DFT results

HSE06 run on Hf₃TiO₈ [I4̄2m, no. 121] finished: ω_max(Γ) in HSE06 without LO-TO splitting = 768 cm^-1, HSE06-calculated scattering efficiency S of the strongest Raman band above 50 cm⁻¹ = 192.0 10⁻⁹ per cm and steradian, HSE06 differential Raman cross section per unit volume summed over all non-LO lines above 50 cm⁻¹ = 778.3 10⁻⁹ per cm and steradian, integrated intensity of the strongest Raman mode normalized to the total spectral area, calculated with HSE06 = 25 %
HSE06 run on BiScO₄ [P2/c, no. 13] finished: ω_max(Γ) in HSE06 without LO-TO splitting = 700 cm^-1, HSE06 integrated intensity of the strongest infrared band = 984 km/mol per formula unit, summed intensity of all IR-active modes per unit volume with the HSE06 hybrid functional = 80.19 km/mol per Å³, HSE06-calculated ratio of the strongest infrared line's strength to the summed strength of all lines = 16 %